Task: estimate the PBEsol+DMFT result for Ti5 W4 (space group I4/mmm, tetragonal).
Answer: electronic specific heat coefficient C<sub>el</sub>/T 34.515 mJ/(mol K²)

Q: What does r²SCAN give for ReCoB (space group Pnma)?
A: The energy above the convex hull is 27 meV atom⁻¹, the cohesive energy (E<sub>coh</sub>) is 6.37 eV/atom, the DOS(E<sub>F</sub>) is 0.62 per eV per atom, the bare Sommerfeld coefficient is 4.38 mJ/(mol K²), the ρ<sub>calc</sub> is 14.48 g/cm3 and the DFT+SOC formation energy is -0.200 eV/atom.